First-principles data

[r²SCAN] TlCoZrS3 in #11: hole eff. mass (b direction) = 2.0 m_0, hole mass along an axis tilted 2° from [101] = 25 m_0